We ran r2SCAN meta-GGA on the (001) surface of ScAu2 (I4/mmm) (ending in Au over Sc) and found that its work function is 4.83 eV.
When a (310)-oriented surface of TbNi2B2 (terbium nickel boride) (C2/c, No. 15) (terminated by NiB2 over Tb) is calculated with r2SCAN meta-GGA, the work function is 3.93 eV.
When a (110)-oriented surface of Cu2MgGeSe4 (I-42m, No. 121) (terminated by Se over 2 Cu) is calculated with r2SCAN meta-GGA, the work function is 5.66 eV.
We ran DFT (PBEsol) on the (001) surface of W3Al (P4/nmm) and found that its work function is 3.40 eV.
When a (031)-oriented surface of Ta2CoB2 (tantalum cobalt boride) (Immm, No. 71) is calculated with r2SCAN meta-GGA, the work function is 4.60 eV.
We ran r2SCAN meta-GGA on a (111)-oriented surface of ZrPtGe2 (zirconium platinum germanide) (P4/nmm, No. 129) and found that its work function is 4.35 eV.
When the (001) surface of Ba2Ir2InSn3 (Cm) (ending in In over BaIr) is calculated with r2SCAN meta-GGA, the work function is 3.55 eV.
We ran r2SCAN+rVV10 on the (001) surface of Ba2GaBiP (P21/m) (ending in Ba over Bi) and found that its work function is 1.94 eV.